We ran r2SCAN with spin–orbit coupling on holes in PdSi₃P₂ (P1) (remark: The undoped crystal's own electrons and holes change the coefficient by 10 μV/K or more up to 10¹⁸ per cm³ at 300 K, up to 10¹⁹ at 600 K and up to 10²⁰ at 900 K, and the second set's often at heavier doping and lower temperature too. Those values, of which some even have their sign reversed, hang on the gap, and on giving electrons and holes the same relaxation time. r2SCAN usually makes a gap too narrow. HSE06 gives these bands a gap of 0.35 eV) and found that its thermopower at 300 K for a doping level of 1e+18 cm⁻³ is 138 uV/K, its thermopower at 300 K for a doping level of 1e+19 cm⁻³ is 266 uV/K, its thermopower at 300 K for a doping level of 1e+20 cm⁻³ is 125 uV/K and its thermopower at 300 K for a doping level of 1e+21 cm⁻³ is 41 uV/K. When intermetallic IrAgCu₃ (Cm) is calculated with SOGGA11, the ΔHf is 0.09 eV per atom. We ran DFT (r2SCAN) on Yb₂CdO₂(SO₄) (P1̄) and found that its sulfur 3p occupation number per atom is 1.2, its S 3p-band center vs. EF (occupied states) is -10.88 eV, its oxygen 2p occupation number per atom is 4.8 and its O 2p-band center vs. EF (occupied states) is -6.07 eV. When the cobalt aluminum bromide CoAl₂Br₈ (C2/m) is calculated with r2SCAN+U+rVV10 shifted to the HSE06 gap, the refractive index n along [010] at λ = 589 nm is 1.83, the refractive index (589 nm, nearly ⊥ bc plane) is 1.89 and the refractive index (589 nm, 3° from c) is 1.89. We ran DFT (r2SCAN) on intermetallic NiZn₄ (I4/m) and found that its C_abs/V of a small sphere in water (400–700 nm) is 12 μm²/μm³ and its C_abs/V of a small sphere in water (700–1350 nm) is 4.0 μm²/μm³. When ordered CuIn₀.₅Ga₀.₅O₂ (Pmma) is calculated with DFT (PBEsol), the lowest optical phonon frequency at Γ (imaginary shown as negative) is 42.79 cm-1, the mean phonon thermal conductivity κph at a temperature of 300 K is 12.90 W m⁻¹ K⁻¹ and the average lattice thermal conductivity of the isotopically pure crystal at 300 K is 13.00 W m⁻¹ K⁻¹. We ran r2SCAN and r2SCAN+rVV10 on the magnesium mercury sulfide MgHg₂S₃ (Cmc2₁) and found that its electronic contribution to the dielectric constant is 6.28, its phonon contribution to the static permittivity is 6.82, its refractive index is 2.51, its linear birefringence is 0.027, its sub-bandgap reflectance is 0.185 and its αel is 22.4 Å³ per formula unit. When NH₄GdP₄O₁₂ (C2/c) is calculated with DFT (r2SCAN), the gadolinium 4f occupation number per atom is 7.0, the occupied Gd 4f band centre relative to the VBM is -2.01 eV, the phosphorus 3p occupation number per atom is 1.1, the occupied P 3p band centre relative to the VBM is -5.71 eV, the oxygen 2p occupation number per atom is 5.0 and the occupied O 2p band centre relative to the VBM is -2.80 eV. When cubic ZnS(111)A on a trigonal AgScSe₂(0001) substrate, lattice match 2 is calculated with r2SCAN+rVV10, the work of separation is 1.12 J/m^2, the minimum atom–atom distance between film and substrate is 2.40 Å and the interfacial dipole is 0.691 eV. When the yttrium zirconium oxide YZr₄O₉ (P1) is calculated with r2SCAN and PBEsol+U (remark: signs depend on the cell's orientation), the d11 is 0.9 pC/N, the d12 is 8.3 pC/N, the d13 is -5.5 pC/N, the d14 is -5.6 pC/N, the d15 is -7.6 pC/N and the d16 is 5.7 pC/N. We ran r2SCAN+rVV10 on I4/mcm CuAl2(110) on P42/nmc ZrO2(001) (remark: this method failed a lab check: work of separation) and found that its work of separation is 1.44 J/m^2. When the titanium gallium carbide Ti₆GaC₃ (P2₁/m) is calculated with DFT (r2SCAN), the partial DOS of Ti 3d states at EF per eV and Ti atom is 0.70, the partial DOS of Ga 4s states at EF per eV and Ga atom is 0.015, the partial DOS of Ga 4p states at EF per eV and Ga atom is 0.17 and the partial DOS of C 2p states at EF per eV and C atom is 0.051. We ran r2SCAN+U on the cobalt ruthenium oxide CoRuO₃ (P1̄) and found that its maximum atomic magnetic moment μ_max is 2.47 μB and its saturation magnetic polarisation Js is 0.22 T. We ran DFT (PBEsol) on the barium magnesium oxide Ba₂MgO₃ (Immm) and found that its lowest optical phonon frequency at Γ (imaginary shown as negative) is -218.6 cm-1, its average high-frequency dielectric constant is 4.456 and its static refractive index n(0) averaged over directions is 2.111. When intermetallic Ba₅Rh₂ (C2/c) is calculated with DFT (r2SCAN), the C46 is 0.3 GPa. We ran DFT (r2SCAN) on intermetallic Ti₈FeAg₃ (P4/mmm) and found that its EFG Vzz (Fe) is 1.06 ×10²¹ V/m² and its asymmetry parameter η of the Fe EFG tensor is 0.00.